Compound, Space group, System, Method, Remark, Result
NbRuSn, P-62m, -, DFT-r2SCAN, -, σ_abs/V for a small spherical nanoparticle in water at λ = 400–700 nm 7.9 μm²/μm³; σ_abs/V for a small spherical nanoparticle in water at λ = 700–1350 nm 2.4 μm²/μm³
GaP(110)/MgSc2S4(110) interface, -, -, r2SCAN+rVV10 with HSE06 band edges, -, VBO (GaP − MgSc2S4) 1.60 eV; CBO (GaP − MgSc2S4) 1.21 eV
calcite LuBO3, R-3c, -, DFT-r2SCAN, -, B_0 160 GPa
BaV4O9, P2/c, -, r2SCAN+U, -, formation energy -2.67 eV per atom
Zr2NiIr3Si4, P-4m2, -, DFT-r2SCAN, -, minimum iridium–silicon bond distance d_min 2.34 Å; minimum nickel–silicon bond distance d_min 2.38 Å; minimum zirconium–silicon bond distance d_min 2.88 Å
In5Te6, C2/m, "neutral Te vacancy (site 1 of 2), 33-atom cell, In-rich", DFT-HSE06, doubtful: it includes the strain energy of another functional's geometry, ΔE_f 0.94 eV
(100) TiGeSb surface, P4/nmm, "TiGeSb-terminated, with TiGeSb beneath", DFT-r2SCAN, -, surface energy 1.29 J/m^2
PbCN2, Pnma, -, DFT-HSE06, -, computed monolayer band gap 3.04 eV
Cr3(PO4)2, P21/c, -, r2SCAN+U and PBEsol+U, -, ε_inf 3.53; ionic dielectric constant ε_ion 3.97; index of refraction (n) 1.88; refractive index anisotropy (Δn) 0.049; below-gap reflectance 0.093; electronic dipole polarizability 16.7 Å³ per formula unit
Na2SnTeO6, R-3, -, DFT-PBEsol, -, static relative permittivity 26.5
LaOS, Cmce, "N_O center, defect formation energy minimized over growth conditions", r2SCAN with HSE06 band edges, further charges may be stable, E_form (E_F at midgap) 2.71 eV
NaHgSe, C2/m, -, DFT-r2SCAN, -, unit cell dimension a 7.328 Å; unit-cell edge length b 5.392 Å; length of lattice vector c 8.704 Å; theoretical density 5.851 g/cm^3; average nearest-neighbor distance 2.633 Å; mean shortest distance from Se to any other atom 2.508 Å